First-principles data

* fluorite CaF2, at p = 8 GPa: PET-OMAD-S (machine-learned potential) lowest Γ-point phonon frequency excluding acoustic modes (imaginary reported as negative) 303.9 cm⁻¹, average linear CTE at 300 K 11.58 ×10⁻⁶ K⁻¹, Grüneisen parameter at 300 K 1.429, C_P(T = 300 K) 64.38 J/(mol K), absolute entropy at 298.15 K 61.17 J/(mol K) [experiment: CaF2 (Fm-3m) at ambient pressure: heat capacity 67.03 J/(mol K), standard entropy 68.83 J/(mol K) (298 K); CaF2 (fluorite, Fm-3m) at ambient pressure: linear thermal expansion coefficient 19 10⁻⁶/K (273 to 373 K), Grüneisen parameter 1.68 (thermodynamic, from thermal expansion, compressibility and specific heat)]
* Co2HfSi2 [I4/mmm]: PBEsol average linear CTE at 300 K 7.556 ×10⁻⁶ K⁻¹, Grüneisen parameter at 300 K 1.699, C_P(T = 300 K) 108.80 J/(mol K), absolute entropy at 298.15 K 120.15 J/(mol K)
* sulvanite-type Cu3TaS4 [P-43m, no. 215]: PBEsol, quasi-harmonic to first order, at constant pressure, with the electrons' part, if any constant-pressure heat capacity at 300 K calculated with PBEsol 182.4 J/(mol K)
* NaBO2 [P6_3/m, no. 176], element: Na: r²SCAN, harmonic, at constant volume isochoric heat capacity at 298 K from r2SCAN harmonic lattice dynamics 63.6 J/(mol K) [experiment: NaBO2 (R-3c): heat capacity 66.63 J/(mol K) (298 K)]
* Ni2Mn3F10 [C2/m]: PET-OMat, harmonic (on a structure that the potential relaxed and DFT didn't) ω_upper/ω_lower of the lowest phonon gap (MLIP, 1 if none) 1, zero-point vibrational energy (ZPVE) from a machine-learning interatomic potential 46.8 meV atom⁻¹, vibrational entropy at 298 K from a machine-learning potential 368 J/(mol K), constant-volume heat capacity C_V at 298 K (MLIP, harmonic approximation) 327 J/(mol K)
* CaB6 [Pm-3m, no. 221]: PBE lowest Γ-point phonon frequency excluding acoustic modes (imaginary reported as negative) 124.1 cm⁻¹, average linear CTE at 300 K 5.732 ×10⁻⁶ K⁻¹, Grüneisen parameter at 300 K 1.175, C_P(T = 300 K) 95.48 J/(mol K), absolute entropy at 298.15 K 83.93 J/(mol K) [experiment: linear thermal expansion coefficient 6.5 10⁻⁶/K (293 to 1073 K), standard entropy 18.47 cal/(mol K) (298 K)]
* Zr4PdAl [I422, no. 97]: PET-OMat, harmonic (on a structure that the potential relaxed and DFT didn't) ω_upper/ω_lower of the lowest phonon gap (MLIP, 1 if none) 1.64, zero-point vibrational energy (ZPVE) from a machine-learning interatomic potential 27.3 meV atom⁻¹, vibrational entropy at 298 K from a machine-learning potential 223.8 J/(mol K), constant-volume heat capacity C_V at 298 K (MLIP, harmonic approximation) 142.2 J/(mol K)
* fcc Ca [Fm-3m, no. 225], at p = 6 GPa: PBEsol absolute entropy at 298.15 K 37.23 J/(mol K) [experiment: Ca (Fm-3m) at ambient pressure: standard entropy 41.6 J/(mol K) (298.15 K)]
* Zn3HgTe4 [P-43m]: PBEsol average linear CTE at 300 K 7.822 ×10⁻⁶ K⁻¹, Grüneisen parameter at 300 K 0.833, C_P(T = 300 K) 194.48 J/(mol K), absolute entropy at 298.15 K 351.36 J/(mol K)
* AgInTe2 chalcopyrite: PET-OMAD-S (machine-learned potential) lowest Γ-point phonon frequency excluding acoustic modes (imaginary reported as negative) 32.54 cm⁻¹, average linear CTE at 300 K 11.11 ×10⁻⁶ K⁻¹, Grüneisen parameter at 300 K 1.092, C_P(T = 300 K) 98.32 J/(mol K), absolute entropy at 298.15 K 188.36 J/(mol K) [experiment: linear thermal expansion coefficient 5.5 10⁻⁶/K]
* LiCaLaN2 [P3m1, no. 156]: a learned potential, harmonic, at constant volume, on a structure that the potential relaxed and DFT didn't constant-volume heat capacity C_V at 298 K (MLIP, harmonic approximation) 105.0 J/(mol K)
* La2Rh3Zn [R-3m]: PBEsol, harmonic, at constant volume isochoric heat capacity at T = 298 K from harmonic lattice dynamics (DFT-PBEsol) 144.6 J/(mol K)